Simulation summary

RbLiCaBr4 (P21/m) by r2SCAN+rVV10 => V/N 30.4 Å3/atom
V5Ni (P63/mmc) by DFT-PBEsol => V/N 12.8 Å3/atom